triclinic YBi2MnO6 [No. 1] by r2SCAN+SOC => magnetic anisotropy constant 0.85 MJ/m³, magnetic anisotropy energy 0.77 meV per magnetic atom, magnetic anisotropy field 6.6 T, magnetic hardness parameter 3.21, bound on the energy product 20 kJ/m³, spin magnetisation 0.32 T